When Pd8SiGe3 (#107) is calculated with DFT (PBEsol), the volume of the conventional unit cell is 358.7 Å³ and the number of formula units Z is 2.

We ran DFT (PBEsol) on WTiSi2C4 (P3m1) and found that its unit cell volume (8 atoms) is 92.50 Å³.

We ran SOGGA on V3InO6 (#146) and found that its volume of the conventional unit cell (hexagonal axes, 30 atoms) is 313.4 Å³ and its volume per atom is 10.45 Å³.

When CaNi2Si2 (#139) is calculated with DFT (PBEsol), the cell volume V is 149.2 Å³, the number of formula units Z is 2 and the volume per atom is 14.92 Å³.

When Ti3NbMn6Al2 (P3m1) is calculated with DFT (r2SCAN), the volume of the unit cell is 175.4 Å³ and the number of formula units Z is 1.

We ran DFT (PBEsol) on osmium diantimonide (OsSb2) (#58) and found that its unit cell volume (6 atoms) is 127.7 Å³.

When Zn3Y2O6 (#160) is calculated with MACE-MPA-0 (machine-learned potential), the unit cell volume (hexagonal axes, 33 atoms) is 469.5 Å³.

When Mn2Cu2AsP (C222) is calculated with DFT (r2SCAN), the volume of the unit cell is 372.0 Å³, the number of formula units Z is 4 and the volume per atom is 15.50 Å³.

When hafnium digermanide (HfGe2) (#180) is calculated with DFT (r2SCAN), the cell volume V (9 atoms) is 158.2 Å³.

We ran SevenNet-l3i5 (machine-learned potential) on NbRu3 (#194) and found that its cell volume V is 119.7 Å³, its number of formula units Z is 2 and its volume per atom is 14.96 Å³.

When Y5Pb3 (#193) is calculated with r2SCAN+D3, the volume of the conventional unit cell is 462.7 Å³, the number of atoms in the cell is 16 and the volume per atom is 28.92 Å³.

We ran hybrid DFT (HSE06) on SrCdOTe (Cmc21) and found that its volume of the conventional unit cell (16 atoms) is 424.1 Å³.